Computed values

compound, space group, theory, remark, result
hexagonal NiAg, No. 187, r2SCAN meta-GGA, -, volume of the unit cell (Z = 1) 27.84 Å³
rhombohedral PtCu5Al2, No. 166, PET-OMAD-S (machine-learned potential), -, volume of the unit cell (hexagonal axes) 299.2 Å³; number of formula units Z 3
Pd3Cu2Au4, C2/m, r2SCAN meta-GGA, -, volume of the unit cell 276.8 Å³; number of formula units Z 2; volume per atom 15.38 Å³
monoclinic K3Ta2AsSe11, No. 9, revPBE+D3, -, volume of the unit cell (Z = 4) 1786 Å³
MgHg2ZnTe4, P-4m2, HSE06 hybrid DFT, -, volume of the unit cell 266.1 Å³; number of formula units Z 1
rhombohedral Cd2Mg5O7, No. 160, DFT (PBEsol), -, volume of the unit cell (hexagonal axes) 548.9 Å³; number of formula units Z 3
tetragonal Al2SbBi, No. 115, HSE06 hybrid DFT, -, volume of the unit cell (4 atoms) 122.5 Å³
monoclinic Sn2O3, No. 14, r2SCAN meta-GGA, -, volume of the unit cell 280.4 Å³; number of formula units Z 4; volume per atom 14.02 Å³
orthorhombic WIr5, No. 38, r2SCAN meta-GGA, -, volume of the unit cell (Z = 2) 174.1 Å³
γ-KNO3, -, LAK, doubtful: it relaxed to a cell whose proportions differ from the given one's by over 8%, volume of the unit cell (hexagonal axes) 211.6 Å³; number of formula units Z 3
orthorhombic SbTaO4, No. 31, DFT (PBEsol), -, volume of the unit cell 164.2 Å³; number of atoms in the cell 12
Ca10Se3F16, Pmm2, r2SCAN meta-GGA, -, volume of the unit cell (29 atoms) 450.7 Å³; volume per atom 15.54 Å³
orthorhombic SnSO4, No. 62, DFT-LDA, -, volume of the unit cell 315.3 Å³; number of formula units Z 4
monoclinic TaNb4C5, No. 12, optB88-vdW, -, volume of the unit cell 227.1 Å³; number of formula units Z 2; volume per atom 11.35 Å³
rhombohedral CSi5, No. 155, Tersoff (force field), -, "volume of the unit cell (hexagonal axes, 36 atoms) 570.2 Å³"
Ba4Y2Cu5FeO14, Cmmm, r2SCAN meta-GGA, -, volume of the unit cell (52 atoms) 691.6 Å³; volume per atom 13.30 Å³
trigonal HgAlTeBr, No. 156, DFT (PBEsol), -, volume of the unit cell 133.3 Å³; number of formula units Z 1
hexagonal YMn3Ta3Ge6, No. 183, DFT (PBEsol), -, volume of the unit cell 209.4 Å³; number of atoms in the cell 13
Ni2Cu2Zn7, Imm2, r2SCAN meta-GGA, -, volume of the unit cell 282.3 Å³; number of formula units Z 2
tetragonal InSnAs, No. 107, r2SCAN meta-GGA, -, volume of the unit cell 150.6 Å³; number of atoms in the cell 6
NiRu2Rh2, C2/c, r2SCAN meta-GGA, -, volume of the unit cell 261.2 Å³; number of atoms in the cell 20
monoclinic Na3YSi6O15, No. 12, r2SCAN meta-GGA, -, volume of the unit cell (Z = 4) 1336 Å³
orthorhombic Au3Si, No. 65, DFT (PBEsol), -, volume of the unit cell (8 atoms) 133.8 Å³
triclinic Mg3FeO4, No. 2, r²SCAN+U, -, volume of the unit cell (Z = 1) 76.40 Å³; volume per atom 9.550 Å³
trigonal TaMoN, No. 156, TPSS, -, volume of the unit cell (3 atoms) 38.76 Å³; volume per atom 12.92 Å³
orthorhombic WNbGe2Si2, No. 38, r2SCAN meta-GGA, -, volume of the unit cell 355.0 Å³; number of formula units Z 4; volume per atom 14.79 Å³
Mo3Ag, P2/m, PET-MAD-S 1.6 (machine-learned potential), -, volume of the unit cell 127.9 Å³; number of formula units Z 2
orthorhombic LuSeBr, No. 59, optB86b-vdW, -, volume of the unit cell 174.7 Å³; number of atoms in the cell 6
orthorhombic CaAu2SiSe4, No. 23, r2SCAN meta-GGA, -, volume of the unit cell (Z = 2) 424.2 Å³
tetragonal NbCo2Pt, No. 123, DFT (PBEsol), -, volume of the unit cell 51.41 Å³; number of formula units Z 1
hexagonal Al4SiC4, -, r²SCAN+rVV10, -, volume of the unit cell (Z = 2) 200.5 Å³
HoPt2Si, Pnma, r2SCAN meta-GGA, -, volume of the unit cell 275.5 Å³; number of atoms in the cell 16